DFT-r2SCAN gives La2YHfP4 (P2/m) an imaginary dielectric function ε$_2$ (interband only) at 3 eV of 9.7 and an imaginary dielectric function ε$_2$ (interband only) at 5 eV of 9.6.

DFT-r2SCAN predicts that K3HgInTeS3 (P21/c) has a shear modulus of 9 GPa and a Young's modulus of elasticity of 24 GPa.

DFT-HSE06 predicts that Cs$_2$NbI$_4$Cl$_2$ (I4/mmm) has a maximum absolute site-projected moment within Nb spheres of 0.62 μ_B.

DFT-r2SCAN predicts that MgNiSnO$_4$ (P4$_1$22) has a highest magnetic moment on any atom of 1.64 μ_B, a spontaneous magnetization of 0.00 T and a lowest energy among non-FM spin configurations, referenced to FM of -3 meV per magnetic atom.